Q: What does r2SCAN+rVV10 and r2SCAN give for In7Te10 (R32, no. 155)?
A: The highest electromechanical coupling k² in the thickness-shear mode is 0.5 %, the highest transverse thin-film piezoelectric coefficient e_31,f is 0.11 C/m² and the (e_31,f²/ε)_max is 0.1 GPa.

Q: What does r²SCAN give for BaZnO2 (P3121)?
A: The highest electromechanical coupling k² in the thickness-shear mode is 12.6 %, the highest transverse thin-film piezoelectric coefficient e_31,f is 1.15 C/m² and the (e_31,f²/ε)_max is 10.9 GPa.